## MnICl3 in #14
r2SCAN+U+rVV10 results
energy above hull: 94 meV/atom
states at Fermi level: 0.28 per eV per atom
unenhanced Sommerfeld coefficient: 3.30 mJ/(mol K²)
density: 3.50 g/cm³
formation energy with spin-orbit coupling: -0.974 eV/atom

## Mo2SrSi2C in #123
r²SCAN results
energy above hull: 71 meV/atom
cohesive energy: 5.31 eV/atom
states at Fermi level: 0.41 per eV per atom
unenhanced Sommerfeld coefficient: 5.76 mJ/(mol K²)
density: 5.81 g/cm³

## CeNa5O4 in #12
r2SCAN+U results
energy above hull: 28 meV/atom
states at Fermi level: 0.08 per eV per atom
unenhanced Sommerfeld coefficient: 1.9 mJ/(mol K²)
density: 3.11 g/cm³

## RhTi2Zr in #71
r²SCAN results
energy above hull: 83 meV/atom
cohesive energy: 5.56 eV/atom
states at Fermi level: 0.81 per eV per atom
unenhanced Sommerfeld coefficient: 7.64 mJ/(mol K²)
density: 6.95 g/cm³

## Ta3In2Se6 in #187
r2SCAN+rVV10 results
energy above hull: 17 meV/atom
cohesive energy: 5.01 eV/atom
states at Fermi level: 0.29 per eV per atom
unenhanced Sommerfeld coefficient: 7.5 mJ/(mol K²)
density: 8.35 g/cm³
formation energy with spin-orbit coupling: -0.779 eV/atom

## PtAl2 co-doped with Ag (2 of 7 Pt sites) and Pb (3 of 14 Al sites)
r²SCAN results
remark: it fails the test of stability
volume change on forming from the elements: 7.13 %
heat of formation: -0.527 eV/atom
energy above competing phases: 0.17 eV/atom

## PtCaSrBa2 in #123
r²SCAN results
energy above hull: 67 meV/atom
cohesive energy: 3.15 eV/atom
states at Fermi level: 0.66 per eV per atom
unenhanced Sommerfeld coefficient: 7.75 mJ/(mol K²)
density: 4.18 g/cm³
formation energy with spin-orbit coupling: -0.395 eV/atom

## Gd5La3O12 in #24
r²SCAN results
vibrational entropy (50 K): 38 J/(mol K)
vibrational entropy (100 K): 134 J/(mol K)
vibrational entropy (200 K): 330 J/(mol K)
vibrational entropy (298 K): 486 J/(mol K)
vibrational entropy (600 K): 806 J/(mol K)
vibrational entropy (1000 K): 1052 J/(mol K)